Computed values

WC predicts that Li2BeSi [F-43m] has a volume of the conventional unit cell (16 atoms) of 189.4 Å³. HSE06 predicts that Zn2CdS2Se [P3m1] has a volume of the conventional unit cell of 110.9 Å³ and a number of atoms in the cell of 6. rVV10 predicts that CrS2 [R3m] has a volume of the conventional unit cell (hexagonal axes, Z = 3) of 149.9 Å³. HSE06 predicts that calcite-type ScBO3 [R-3c] has a volume of the conventional unit cell (hexagonal axes, 30 atoms) of 300.3 Å³. PBE predicts that Ti5CN4 [Immm, No. 71] has a volume of the conventional unit cell (20 atoms) of 194.0 Å³ and a volume per atom of 9.702 Å³. PBEsol gives CrRh2Pt [C2/m, No. 12] a volume of the conventional unit cell (Z = 2) of 107.8 Å³. r2SCAN+U predicts that LiCo2F8 [P-1, No. 2] has a volume of the conventional unit cell (11 atoms) of 128.0 Å³ and a volume per atom of 11.64 Å³. PBE+U gives MgCoGaO4 [Imma, No. 74] a volume of the conventional unit cell of 287.0 Å³ and a number of formula units Z of 4. r2SCAN+rVV10 gives Bi2Sn2Te5 [P-3m1] a volume of the conventional unit cell (9 atoms) of 303.2 Å³. PBEsol predicts that PdAs2O6 [P-31m, No. 162] has a volume of the conventional unit cell (9 atoms) of 95.84 Å³. PBEsol predicts that CrMnB4 [Pmmm] (remark: not the ground state) has a volume of the conventional unit cell of 44.12 Å³, a number of formula units Z of 1 and a volume per atom of 7.353 Å³. r2SCAN+rVV10 gives C8H24Cl4N2Pb [Cmc2_1, No. 36] a volume of the conventional unit cell of 1671 Å³ and a number of atoms in the cell of 156. r2SCAN predicts that HfTi2O6 [C2/m, No. 12] has a volume of the conventional unit cell (18 atoms) of 206.8 Å³. PBEsol predicts that CsCdIBr2 [P4/mmm, No. 123] has a volume of the conventional unit cell of 178.1 Å³ and a number of atoms in the cell of 5. HSE06 gives Fr3KBr2Cl2 [Cmmm, No. 65] a volume of the conventional unit cell (16 atoms) of 733.0 Å³. PBEsol gives Zr3Sc3Ru2Pt4 [I4/mmm, No. 139] a volume of the conventional unit cell of 415.4 Å³, a number of atoms in the cell of 24 and a volume per atom of 17.31 Å³.